Within r2SCAN meta-GGA, La₅Rh₂Sn (space group #140) is found to have a total spin magnetic moment with spin-orbit coupling of 0.72 μB per formula unit. Within r2SCAN+rVV10, Ba₈IrF₂ (space group #12) is found to have a total spin magnetic moment with spin-orbit coupling of 1.56 μB per formula unit. Within r2SCAN+rVV10, La₆ZnBi₂ (space group #189) is found to have a total spin magnetic moment with spin-orbit coupling of 5.82 μB per formula unit. Within r2SCAN meta-GGA, Sc₅Mg₄Au (space group #123) is found to have a total spin magnetic moment with spin-orbit coupling of 0.36 μB per formula unit.